DFT results

Within r2SCAN, Cd7Th6 in No. 55 is found to have an interband ε2 (0.5 eV) of 126, an interband ε2 (0.75 eV) of 92, an interband ε2 (1 eV) of 73, an interband ε2 (1.25 eV) of 57, an interband ε2 (1.5 eV) of 45 and an interband ε2 (2 eV) of 27.
Within r2SCAN, GdNiP in P63/mmc is found to have an interband ε2 (0.5 eV) of 26, an interband ε2 (0.75 eV) of 11, an interband ε2 (1 eV) of 11, an interband ε2 (1.25 eV) of 17, an interband ε2 (1.5 eV) of 17 and an interband ε2 (2 eV) of 11.
Within r2SCAN+rVV10, La6Si2BiTe3 in No. 12 is found to have an interband ε2 (0.5 eV) of 0.34, an interband ε2 (0.75 eV) of 0.99, an interband ε2 (1 eV) of 5.5, an interband ε2 (1.25 eV) of 8.9, an interband ε2 (1.5 eV) of 9.3 and an interband ε2 (2 eV) of 7.1.
Sc2NiPt in Fm-3m was studied in r2SCAN, where its interband ε2 (0.5 eV) equals 53, its interband ε2 (0.75 eV) equals 20, its interband ε2 (1 eV) equals 11, its interband ε2 (1.25 eV) equals 6.9, its interband ε2 (1.5 eV) equals 6.6 and its interband ε2 (2 eV) equals 6.6.
Within r2SCAN, Sn2Sr in No. 227 is found to have an interband ε2 (0.5 eV) of 154, an interband ε2 (0.75 eV) of 39, an interband ε2 (1 eV) of 16, an interband ε2 (1.25 eV) of 8.8, an interband ε2 (1.5 eV) of 7.4 and an interband ε2 (2 eV) of 6.6.
Within r2SCAN, GaNi4Zr2Sb in No. 164 is found to have an interband ε2 (3 eV) of 17 and an interband ε2 (5 eV) of 12.
Within r2SCAN, Au4TiZr in No. 123 is found to have an interband ε2 (0.5 eV) of 21, an interband ε2 (0.75 eV) of 34, an interband ε2 (1 eV) of 32, an interband ε2 (1.25 eV) of 21, an interband ε2 (1.5 eV) of 23 and an interband ε2 (2 eV) of 21.
TiYGe in No. 129 was studied in r2SCAN, where its interband ε2 (0.5 eV) equals 14, its interband ε2 (0.75 eV) equals 15, its interband ε2 (1 eV) equals 16, its interband ε2 (1.25 eV) equals 22, its interband ε2 (1.5 eV) equals 18 and its interband ε2 (2 eV) equals 19.